r2SCAN gives ZnCaBaP2 in Cmc2_1 a volume of the unit cell of 497.4 Å³, a number of atoms in the cell of 20 and a volume per atom of 24.87 Å³.

revPBE gives marcasite-type ruthenium diarsenide in Pnnm a unit-cell volume of 104.2 Å³ and a number of formula units Z of 2.

r2SCAN gives AlCu3GeS5 in P1 a volume of the unit cell (10 atoms) of 183.0 Å³.

SOGGA gives Ca2BaS3 in Immm a volume of the unit cell of 305.0 Å³ and a number of atoms in the cell of 12.

MACE-MPA-0 (machine-learned potential) predicts that PtIrBa2O6 in Fm-3m has a unit cell volume of 561.7 Å³ and a number of formula units Z of 4.

r2SCAN+rVV10 predicts that Ir4Li5F in R-3m has a unit cell volume (hexagonal axes) of 720.6 Å³, a number of atoms in the cell of 60 and a volume per atom of 12.01 Å³.

HSE06 predicts that Si3Ge5 in R3m has a unit cell volume (hexagonal axes) of 521.4 Å³ and a number of formula units Z of 3.

revPBE predicts that marcasite-type osmium diantimonide has a unit cell volume of 133.9 Å³ and a number of formula units Z of 2.

r2SCAN gives TaAl in P-6m2 a unit-cell volume of 34.08 Å³ and a number of formula units Z of 1.

PW91 gives body-centered tetragonal indium a conventional cell volume of 54.78 Å³ and a number of atoms in the cell of 2.

r2SCAN gives In2AgY2 in P2_1/m a unit cell volume (Z = 16) of 2042 Å³.

r2SCAN predicts that Ga3OsSc4 in P4/mmm has a volume of the unit cell (Z = 1) of 144.9 Å³ and a volume per atom of 18.11 Å³.

r2SCAN gives ScNaTe2 in I4_1/amd a unit cell volume (Z = 4) of 454.1 Å³.

r2SCAN+rVV10 predicts that CuCr2As2 in P4/nmm has a cell volume (Z = 2) of 154.7 Å³.

SevenNet-0 (machine-learned potential) gives ZrEuS2F2 in P4mm a volume of the conventional unit cell of 96.55 Å³ and a number of formula units Z of 1.

HSEsol predicts that MoTaNb2 in Fm-3m has a unit cell volume of 267.9 Å³, a number of formula units Z of 4 and a volume per atom of 16.74 Å³.

PBEsol predicts that CuPdRhZr in Pmmm has a unit-cell volume (Z = 1) of 59.03 Å³.

MACE-MPA-0 (machine-learned potential) gives AgBa5 in P4/mmm a conventional cell volume (6 atoms) of 323.9 Å³.

r2SCAN predicts that Cu3ZnO8As in R3m has a unit cell volume (hexagonal axes, Z = 3) of 407.5 Å³.

r2SCAN gives Ga2TiSi in I4/mmm a unit cell volume (Z = 2) of 118.6 Å³.

r2SCAN predicts that Nb8O9N7 in Pmm2 has a unit cell volume of 312.0 Å³, a number of formula units Z of 1 and a volume per atom of 13.00 Å³.

r2SCAN gives NaLiSiS3 in Cc a conventional cell volume of 519.1 Å³ and a number of atoms in the cell of 24.

LDA predicts that zinc aluminum selenide (ZnAl2Se4) in I-42m has a volume of the conventional unit cell of 321.6 Å³ and a number of atoms in the cell of 14.

r2SCAN predicts that AuMg2 in Pnma has a volume of the conventional unit cell (Z = 4) of 226.4 Å³ and a volume per atom of 18.87 Å³.